Calculated properties

We ran DFT-PBEsol on B2 ScAg and found that its electronic DOS in a window of about ±0.2 eV centered on the Fermi energy is 0.826 states/eV per atom, its Fermi-surface average of vF is 4.466 10⁵ m/s, its G_Hill is 34.62 GPa, its modulus of elasticity (Hill average) is 92.31 GPa, its elastic stiffness c11 is 119.5 GPa and its elastic stiffness c12 is 78.39 GPa. We ran linear response in PBEsol on beta-NbH and found that its EPC constant λ is 0.31. We ran DFT-r2SCAN on LaThAl2 (space group I-4m2) and found that its density ρ is 6.26 g cm⁻³, its cohesive energy Ec is 4.64 eV atom⁻¹ and its N(EF) is 0.703 per eV per atom. We ran HSE06+D3 on MoSeBr (space group F-43m) and found that its ΔEf is -0.70 eV atom⁻¹. When YF3 (space group P-3m1) is calculated with DFT-r2SCAN, the ΔEf is -4.42 eV atom⁻¹. In experiments on YF3 (Pnma), the formation enthalpy is -1718.8 kJ/mol (298 K). When Li2HgSnSe4 (space group I-42m) is calculated with r²SCAN, of the electrons alone, at long wavelengths, the n is 2.535 and the birefringence is 0.205. We ran r²SCAN+rVV10 on RbPb (space group I4_1/acd) and found that its K0 is 13 GPa. We ran PBE0 on LiLu2O3(OH) (space group Pm) and found that its net magnetization is 0.00 μB per atom. We ran r²SCAN+rVV10 on CuAu-I GaAlAs2 and found that its static relative permittivity is 11.6. When Pd6HgZn (space group P4/mmm) is calculated with DFT-r2SCAN, the density ρ is 12.24 g cm⁻³, the energy above the convex hull of competing phases is 13 meV per atom, the cohesive energy Ec is 3.57 eV atom⁻¹ and the N(EF) is 0.73 per eV per atom. When Cu3Te2 (space group P-42_1m) is calculated with DFT-r2SCAN, the V/N is 20.4 Å³/atom. When Mn2CoH5Se (space group I4mm) is calculated with r²SCAN+rVV10, the energy above the convex hull of competing phases is 23 meV per atom. We ran r²SCAN+rVV10 on the (1 0 2) surface plane of Mg2PdAg (space group P4/mmm) and found that its E_vac − EF is 4.13 eV. We ran DFT-HSE06 on Tl3TaSe4 (space group P-43m) and found that its computed VBM–CBM gap is 3.90 eV. When Cs8Fe2O3Te4 (space group P-3m1) is calculated with r²SCAN+rVV10, the ΔEf is -1.36 eV atom⁻¹. We ran r²SCAN+rVV10 on the (310) surface of AlAc4Te3 (space group Pm-3m) and found that its γ_surf is 0.80 J/m2. We ran TASK on RbBaBeF5 (space group P3m1) and found that its computed min. direct gap minus Eg (TASK mGGA) is 0.00 eV. We ran DFT-HSE06 on Rb2K2Nb2O7 (space group P-3m1) and found that its computed VBM–CBM gap is 4.47 eV. When Cs2NaAsO4 (space group P2_1/m) is calculated with DFT-PBE, the net magnetization is 0.00 μB per atom. When PaP3 (space group C2/m) is calculated with DFT-r2SCAN, the density ρ is 7.02 g cm⁻³, the energy above the convex hull of competing phases is 136 meV per atom, the cohesive energy Ec is 4.87 eV atom⁻¹ and the N(EF) is 0.60 per eV per atom. We ran DFT-PBE on Ti9Sn2B2S6 (space group P-6m2) and found that its net magnetization is 0.00 μB per atom. When Ca4MgSi2N6 (space group C2/m) (start: r²SCAN) is calculated with GW (G0W0 from r²SCAN), the computed VBM–CBM gap is 4.00 eV. We ran r²SCAN+rVV10 on PbNiF8 (space group R-3) and found that its V/N is 11.4 Å³/atom. We ran DFT-r2SCAN on NaCoGeO4 (space group P2/m) and found that its K0 is 105 GPa.